Calculated properties

Crystal, Space group, Functional, Result
Li3AlGa2O6, #162, MS-PBEl, volume of the unit cell (12 atoms) 107.4 Å³; volume per atom 8.954 Å³
Rb2NbBr2I4, #139, SevenNet-0 (machine-learned potential), volume of the unit cell (18 atoms) 759.2 Å³
Sr2PtNiO6, R-3, DFT-PBEsol, "volume of the unit cell (hexagonal axes, 30 atoms) 346.8 Å³"
thallic sulfide (Tl2S3), #186, optB86b-vdW, volume of the unit cell 235.1 Å³; number of formula units Z 2
ordered PbS0.25Se0.75, #123, DFT-PBEsol, volume of the unit cell (8 atoms) 220.9 Å³
PbBi2TiO6, #146, DFT-r2SCAN, "volume of the unit cell (hexagonal axes, 30 atoms) 448.2 Å³; volume per atom 14.94 Å³"
NbMo, #65, DFT-PBE, volume of the unit cell (Z = 6) 202.5 Å³
PtCuAl3, #156, PET-OMat-S (machine-learned potential), volume of the unit cell (Z = 1) 78.72 Å³
ordered W0.875Mo0.125, #200, PET-MAD-S 1.6 (machine-learned potential), volume of the unit cell (8 atoms) 129.2 Å³
FeIrCl6, #43, r2SCAN+U+rVV10, volume of the unit cell (Z = 8) 1436 Å³
Na2AuCl, #225, PET-OMat-S (machine-learned potential), volume of the unit cell (16 atoms) 378.5 Å³
Nb4FeGe3, #140, DFT-r2SCAN, volume of the unit cell (Z = 4) 507.8 Å³
SrTm2Se4, Pnma, r2SCAN+rVV10, volume of the unit cell 743.7 Å³; number of formula units Z 4
CaReB4, #55, DFT-r2SCAN, volume of the unit cell 247.4 Å³; number of atoms in the cell 24
Ba2AuP, #160, optB88-vdW, volume of the unit cell (hexagonal axes) 441.1 Å³; number of formula units Z 3
NaY2ScS4, #12, PET-OMat-S (machine-learned potential), volume of the unit cell (16 atoms) 328.8 Å³